| compound | method | remark | result | measured |
|---|---|---|---|---|
| interface between a-Y$_{0.8}$Ga$_{0.2}$O$_{1.5}$ and MoS$_2$ monolayer | r2SCAN with hybrid band edges | a learned potential made the glass; this method failed its lab check | band offset CBM(Y$_{0.8}$Ga$_{0.2}$O$_{1.5}$) − CBM(MoS$_2$) 3.084 eV; band offset VBM(MoS$_2$) − VBM(Y$_{0.8}$Ga$_{0.2}$O$_{1.5}$) 0.362 eV | - |
| fcc Pt (110)/cubic ZnS (110) | r2SCAN+rVV10 with HSE06 band edges | this method failed a lab check: a barrier's change between two metals on one substrate | n-type Schottky barrier 1.30 eV; p-type Schottky barrier 2.11 eV | Pt on ZnS: Schottky barrier for electrons = 1.84 eV (300 K, n-type; average where reported values spread) |
| Cmcm Zr3AlN(001) on F-43m AlSb(110) | r2SCAN+rVV10 with HSE06 band edges | this method failed a lab check: a barrier's change between two metals on one substrate | n-type Schottky barrier 1.02 eV; p-type Schottky barrier 0.53 eV | - |
| ErSb–ZnSe (001) interface | r2SCAN with HSE06 band edges | this method failed a lab check: a barrier's change between two contacts on one III–V crystal; this method failed a lab check: a barrier's change between two nitrides or other such compounds on Si or Ge; 4f levels left out | n-type Schottky barrier 0.978 eV; p-type Schottky barrier 1.31 eV | - |
| hexagonal AlB$_2$ (0001)/rhombohedral CuInO$_2$ (01$\bar{1}$2) | r2SCAN+rVV10 with HSE06 band edges | this method failed a lab check: a barrier's change between two metals on one substrate | n-type Schottky barrier 0.28 eV; p-type Schottky barrier 1.40 eV | - |
| tetragonal Y$_2$BiO$_2$ (001)/cubic CdTe (110) | r2SCAN+rVV10 with HSE06 band edges | this method failed a lab check: a barrier's change between two metals on one substrate | n-type Schottky barrier 0.72 eV; p-type Schottky barrier 0.57 eV | - |
| Ni$_2$B–AlGaAs$_2$ (110) interface | r2SCAN with HSE06 band edges | this method failed its lab check | n-type Schottky barrier 0.85 eV; p-type Schottky barrier 0.89 eV | - |
| Re on AlGaAs2(001) | r2SCAN with HSE06 band edges | this method failed a lab check: a barrier's change between two contacts on one III–V crystal; this method failed a lab check: a barrier's change between two nitrides or other such compounds on Si or Ge | n-type Schottky barrier 1.05 eV; p-type Schottky barrier 0.69 eV | - |
| Be–Si (111) interface | r2SCAN with HSE06 band edges | - | n-type Schottky barrier 0.761 eV; p-type Schottky barrier 0.358 eV | Be on Si: Schottky barrier for electrons = 0.75 eV (lightly doped n-type, diode saturation current), Schottky barrier for holes = 0.56 eV (p-type) |
| hexagonal Hf (0001)/monoclinic SrGa$_4$O$_7$ (100) | r2SCAN+rVV10 with HSE06 band edges | this method failed a lab check: a barrier's change between two metals on one substrate | n-type Schottky barrier 0.506 eV; p-type Schottky barrier 3.87 eV | - |
| α-FeSi$_2$–Ga$_2$AsP (001) interface | r2SCAN with HSE06 band edges | this method failed a lab check: a barrier's change between two contacts on one III–V crystal; this method failed a lab check: a barrier's change between two nitrides or other such compounds on Si or Ge | n-type Schottky barrier 0.97 eV; p-type Schottky barrier 0.84 eV | - |
| cubic TiW (110) [bcc (110)]/orthorhombic HfGeTe$_4$ (010) | r2SCAN+rVV10 with HSE06 band edges | this method failed a lab check: a barrier's change between two metals on one substrate | n-type Schottky barrier 0.30 eV; p-type Schottky barrier 0.35 eV | - |